{"formula": "orthorhombic MgPd₆In₅", "sg": "Cmmm, orthorhombic", "xc": "r²SCAN", "elastic tensor component C44 [GPa]": 62.7, "elastic tensor component C55 [GPa]": 61.5, "elastic tensor component C66 [GPa]": 16.8}